r2SCAN+rVV10 with HSE06 band edges predicts that O on Te's site in Rb2Te3 [Pnma] (site 4c at 0.24 0.25 0.78) (remark: further charges may be stable) has an E<sub>ZPL</sub> (hole capture, initial charge -2) of 0.99 eV, a lattice relaxation energy for hole capture by the -2 charge state of 0.37 eV, an avg. phonon energy (h⁺ capture at q = -2) of 10 meV, a Huang–Rhys factor (lower bound) for hole capture in the -2 charge state of 37.9, a classical barrier height E<sub>b</sub> for nonradiative h⁺ capture at q = -2 of 0.26 eV and an emission peak energy for radiative hole capture in charge state -2 of 0.62 eV.

r2SCAN+rVV10 predicts that layered double perovskite Cs<sub>4</sub>CdSb<sub>2</sub>Cl<sub>12</sub> has a one-dimensional rms displacement of Cs atoms at 298 K of 0.184 Å, a one-dimensional rms displacement of Cd atoms at 298 K of 0.125 Å, a one-dimensional rms displacement of Sb atoms at 298 K of 0.130 Å and a one-dimensional rms displacement of Cl atoms at 298 K of 0.193 Å.